| formula | space group | method | result |
|---|---|---|---|
| cubic ZrTaNb2 | Fm-3m | DFT (r2SCAN) | Zr 4d PDOS at EF (states/eV/Zr atom) 1.42; Ta 5d PDOS at EF (states/eV/Ta atom) 1.15; Nb 4d PDOS at EF (states/eV/Nb atom) 1.61 |
| tetragonal Ir2CuGa2 | P4/mbm | DFT (r2SCAN) | Ir 5d PDOS at EF (states/eV/Ir atom) 0.39; Cu 3d PDOS at EF (states/eV/Cu atom) 0.15; Ga 4s PDOS at EF (states/eV/Ga atom) 0.017; Ga 4p PDOS at EF (states/eV/Ga atom) 0.16 |
| hexagonal Y3Mn2C6 | P6_3/m | DFT (r2SCAN) | Y 4d PDOS at EF (states/eV/Y atom) 0.21; Mn 3d PDOS at EF (states/eV/Mn atom) 0.38; C 2p PDOS at EF (states/eV/C atom) 0.096 |
| cubic ScMg16Al12 | I-43m | DFT (r2SCAN) | Sc 3d PDOS at EF (states/eV/Sc atom) 0.83; Al 3p PDOS at EF (states/eV/Al atom) 0.31 |
| W4Mo3 | I4/mmm | DFT (r2SCAN) | W 5d PDOS at EF (states/eV/W atom) 0.40; Mo 4d PDOS at EF (states/eV/Mo atom) 0.46 |
| monoclinic Sr8Pd2Pt | C2/m | DFT (r2SCAN) | Sr 4d PDOS at EF (states/eV/Sr atom) 0.47; Pd 4d PDOS at EF (states/eV/Pd atom) 0.055; Pt 5d PDOS at EF (states/eV/Pt atom) 0.047 |
| Pd3Cu2Zn | P4/mmm | DFT (r2SCAN) | Pd 4d PDOS at EF (states/eV/Pd atom) 0.13; Cu 3d PDOS at EF (states/eV/Cu atom) 0.14; Zn 3d PDOS at EF (states/eV/Zn atom) 0.005 |
| WCo2Ni6 | C2/m | DFT (r2SCAN) | W 5d PDOS at EF (states/eV/W atom) 0.70; Co 3d PDOS at EF (states/eV/Co atom) 1.05; Ni 3d PDOS at EF (states/eV/Ni atom) 0.85 |
| rhombohedral Cs5As2Br12 | R-3m | r²SCAN+rVV10 | As 4s PDOS at EF (states/eV/As atom) 0.81; As 4p PDOS at EF (states/eV/As atom) 0.019; Br 4p PDOS at EF (states/eV/Br atom) 0.63 |
| orthorhombic SrAuSn | Pnma | DFT (r2SCAN) | Sr 4d PDOS at EF (states/eV/Sr atom) 0.28; Au 5d PDOS at EF (states/eV/Au atom) 0.068; Sn 5s PDOS at EF (states/eV/Sn atom) 0.023; Sn 5p PDOS at EF (states/eV/Sn atom) 0.40 |
| trigonal Sr3CeFe2O9 | P-3m1 | r²SCAN+U | Sr 4d PDOS at EF (states/eV/Sr atom) 0.001; Ce 5d PDOS at EF (states/eV/Ce atom) 0.009; Ce 4f PDOS at EF (states/eV/Ce atom) 0.085; Fe 3d PDOS at EF (states/eV/Fe atom) 0.095; O 2p PDOS at EF (states/eV/O atom) 0.075 |
| monoclinic Sc6P2TeSe3 | C2/m | DFT (r2SCAN) | Sc 3d PDOS at EF (states/eV/Sc atom) 0.62; P 3p PDOS at EF (states/eV/P atom) 0.024; Te 5s PDOS at EF (states/eV/Te atom) 0.003; Te 5p PDOS at EF (states/eV/Te atom) 0.048; Se 4p PDOS at EF (states/eV/Se atom) 0.040 |